At the OFR2 level, a Ga atom occupying a Pb lattice site in PbPdTi (space group F-43m, #216) (1 in 8) shows a computed HOMO-LUMO gap of 0.000 eV.